Computed values

crystal & functional & remark & energy of formation (E$_{form}$) [eV per atom] \\
\hline
non-crystalline Ge–As–Se (32 at.% Ge, 20 at.% As and 48 at.% Se) & r2SCAN+D3 & a learned potential made the glass & -0.0885 \\
non-crystalline As–Sb–Se (12 at.% As, 23 at.% Sb and 65 at.% Se) & r2SCAN+D3 & a learned potential made the glass; the network and its density may be an artifact of the potential & -0.100 \\
non-crystalline SiSrO$_x$ (Si:Sr = 75:25) & r2SCAN meta-GGA & a learned potential made the glass & -3.024 \\
non-crystalline Si-Al-Ti-O-N (cation ratio Si:Al:Ti = 53:41:6, N/(N+O) = 0.26) & r2SCAN meta-GGA & a learned potential made the glass & -2.444 \\
amorphous Si43Al30Y27 oxynitride with 15% N & r2SCAN meta-GGA & a learned potential made the glass & -2.919 \\
non-crystalline Ga–Si–Se–S (10 at.% Ga, 16 at.% Si, 59.9 at.% Se and 14.1 at.% S) & r2SCAN+D3 & a learned potential made the glass & -0.339 \\